Within PET-OMat-S (machine-learned potential), ferroelectric lithium niobate [R3c] is found to have a cell volume V (hexagonal axes, Z = 6) of 331.8 Å³. YNi2SiP [I4mm] was studied in r2SCAN, where its cell volume V (10 atoms) equals 142.7 Å³ and its volume per atom equals 14.27 Å³. Within r2SCAN, Sr2PdAu3Ge4 [I212121] is found to have a cell volume V (40 atoms) of 841.1 Å³. NbZr3C4 [Cmmm] was studied in r2SCAN, where its cell volume V equals 201.0 Å³, its number of formula units Z equals 2 and its volume per atom equals 12.56 Å³. Within GFN1-xTB (tight binding), Ru16SiGe [C2/m] is found to have a cell volume V of 508.0 Å³ and a number of formula units Z of 2. Cu3HgZn2GaSiTe8 [P222] was studied in HSE06, where its cell volume V (Z = 1) equals 453.3 Å³. Mn2BaSb2 [I4/mmm] was studied in r2SCAN, where its cell volume V (10 atoms) equals 281.7 Å³ and its volume per atom equals 28.17 Å³. AuCs5P2 [R-3m] was studied in r2SCAN+rVV10, where its cell volume V (hexagonal axes) equals 883.2 Å³ and its number of formula units Z equals 3. Within GFN1-xTB (tight binding), Nb2Mo2Se3S3 [Pm] is found to have a cell volume V of 181.2 Å³ and a number of atoms in the cell of 10. PdPtSi [F-43m] was studied in PET-OMAD-S (machine-learned potential), where its cell volume V (12 atoms) equals 181.1 Å³ and its volume per atom equals 15.09 Å³. CuBa2Si [Amm2] was studied in r2SCAN, where its cell volume V equals 248.4 Å³ and its number of formula units Z equals 2. WTaC [P4/nmm] was studied in r2SCAN, where its cell volume V equals 153.7 Å³ and its number of atoms in the cell equals 12. Within r2SCAN+rVV10, GdFeBr [P-3m1] is found to have a cell volume V (Z = 2) of 144.2 Å³. Li2TeCl6 [P-31m] was studied in r2SCAN, where its cell volume V equals 203.1 Å³, its number of atoms in the cell equals 9 and its volume per atom equals 22.57 Å³. Within MS-B86bl, ZrAuP2 [P4/nmm] is found to have a cell volume V of 135.0 Å³ and a number of atoms in the cell of 8. Within r2SCAN, HfSn3Zr4N2 [Fmmm] is found to have a cell volume V of 778.7 Å³ and a number of formula units Z of 4.